Simulation summary

According to r²SCAN+rVV10 and HSE06, triclinic H6IrNa2O6 [#2] (remark: has imaginary modes) has a high-frequency dielectric constant of 2.92, a n of 1.71, a birefringence magnitude of 0.104, a below-bandgap Fresnel reflectance of 0.069, an α_e of 12.4 Å³ per formula unit and a highest infrared-active longitudinal optical mode frequency of 3745 cm⁻¹.
At the HSE06 level, SrFe3O(PO4)3 [P21/m] shows a high-frequency dielectric constant of 3.35, a n of 1.83, a birefringence magnitude of 0.048, a below-bandgap Fresnel reflectance of 0.086 and an α_e of 25.9 Å³ per formula unit.